Simulation summary

GaLuO₃/4H-SiC by DFT-r2SCAN (remark: a learned potential made the glass) => density of the dielectric 7.320 g/cm^3, optical dielectric constant of the insulator 3.510
La₀.₉Ca₀.₁O₁.₂₄N₀.₁₄/GaN by DFT-r2SCAN (remark: a learned potential made the glass) => density of the dielectric 5.549 g/cm^3, optical dielectric constant of the insulator 4.283
B₂Hf₂O₇/GaN by DFT-r2SCAN (remark: a learned potential made the glass) => density of the dielectric 5.603 g/cm^3, optical dielectric constant of the insulator 3.046
Si₀.₇Al₀.₃O₁.₈₅/1L MoS₂ by DFT-r2SCAN (remark: a learned potential made the glass; this method failed its lab check) => density of the dielectric 2.286 g/cm^3, optical dielectric constant of the insulator 2.199
Sn₀.₆La₀.₄O₁.₈/4H-SiC by DFT-r2SCAN (remark: a learned potential made the glass) => density of the dielectric 6.166 g/cm^3, optical dielectric constant of the insulator 3.949
Ta₀.₉Lu₀.₁O₂.₄/GaN by DFT-r2SCAN (remark: a learned potential made the glass) => density of the dielectric 7.033 g/cm^3, optical dielectric constant of the insulator 3.864
amorphous Y0.6Ga0.4O0.91N0.39 on 4H-SiC by DFT-r2SCAN (remark: a learned potential made the glass) => density of the dielectric 5.061 g/cm^3, optical dielectric constant of the insulator 4.347
amorphous Lu0.7Hf0.3O1.65 on GaN by DFT-r2SCAN (remark: a learned potential made the glass) => density of the dielectric 9.169 g/cm^3, optical dielectric constant of the insulator 3.790